DFT results

compound	space group	theory	total spin moment per formula unit [μB]
Rb₃Mo₂Cl₉	R3m	r²SCAN+U+rVV10	0.00
Zn₁₆Ti₁₆O₄₇Se	P1	r²SCANh	0.00